Simulation summary

* GeP2 in Pbam, absolute temperature 600 K: r²SCAN+rVV10 third- to second-order force ratio F3/F2 in percent at classical thermal displacements 19, percentage of the inverse lifetime of heat-carrying phonons due to four-phonon collisions 13, percentage contribution of tunneling to thermal conductivity 1
* BiCdClS2 in Pnma, absolute temperature 300 K: r²SCAN third- to second-order force ratio F3/F2 in percent at classical thermal displacements 19, percentage of the inverse lifetime of heat-carrying phonons due to four-phonon collisions 11, percentage contribution of tunneling to thermal conductivity 20
* Ti2S in Pnnm, at 300 K: r²SCAN third- to second-order force ratio F3/F2 in percent at classical thermal displacements 14, percentage of the inverse lifetime of heat-carrying phonons due to four-phonon collisions 5, percentage contribution of tunneling to thermal conductivity 4
* La2Se3 in P21/m, absolute temperature 600 K: r²SCAN+rVV10 third- to second-order force ratio F3/F2 in percent at classical thermal displacements 26, percentage of the inverse lifetime of heat-carrying phonons due to four-phonon collisions 10, percentage contribution of tunneling to thermal conductivity 15
* F6GaNi in R-3, absolute temperature 600 K: r²SCAN+U third- to second-order force ratio F3/F2 in percent at classical thermal displacements 26, percentage of the inverse lifetime of heat-carrying phonons due to four-phonon collisions 14, percentage contribution of tunneling to thermal conductivity 12
* OS2Tb2 in P21/c, absolute temperature 300 K: r²SCAN third- to second-order force ratio F3/F2 in percent at classical thermal displacements 16, percentage of the inverse lifetime of heat-carrying phonons due to four-phonon collisions 4, percentage contribution of tunneling to thermal conductivity 6
* collinsite (Ca2Mg(PO4)2·2H2O), absolute temperature 600 K: r²SCAN third- to second-order force ratio F3/F2 in percent at classical thermal displacements 22, percentage of the inverse lifetime of heat-carrying phonons due to four-phonon collisions 19, percentage contribution of tunneling to thermal conductivity 32
* Hf3O8Sn in P2, absolute temperature 300 K: r²SCAN third- to second-order force ratio F3/F2 in percent at classical thermal displacements 13, percentage of the inverse lifetime of heat-carrying phonons due to four-phonon collisions 3, percentage contribution of tunneling to thermal conductivity 3
* Lu2O7Ti2 in C2/m, absolute temperature 300 K: r²SCAN third- to second-order force ratio F3/F2 in percent at classical thermal displacements 15, percentage of the inverse lifetime of heat-carrying phonons due to four-phonon collisions 10, percentage contribution of tunneling to thermal conductivity 6
* Ca3Cu2Mg2Sb4 in P-3m1, absolute temperature 300 K: r²SCAN+rVV10 third- to second-order force ratio F3/F2 in percent at classical thermal displacements 21, percentage of the inverse lifetime of heat-carrying phonons due to four-phonon collisions 9, percentage contribution of tunneling to thermal conductivity 4
* Cu3GeO10P2 in P21/m, absolute temperature 600 K: r²SCAN third- to second-order force ratio F3/F2 in percent at classical thermal displacements 21
* O8Ta2Zn3 in C2/c, absolute temperature 300 K: r²SCAN third- to second-order force ratio F3/F2 in percent at classical thermal displacements 17, percentage of the inverse lifetime of heat-carrying phonons due to four-phonon collisions 7, percentage contribution of tunneling to thermal conductivity 7